According to G₀W₀@r2SCAN, before the exciton, ordered Mg₀.₈Zn₀.₂Se (R3m) has a calculated band gap by G0W0, before the exciton of 3.60 eV.

At the G₀W₀@r2SCAN, before the exciton level, scheelite-type calcium selenate shows a calculated band gap by G0W0, before the exciton of 7.00 eV.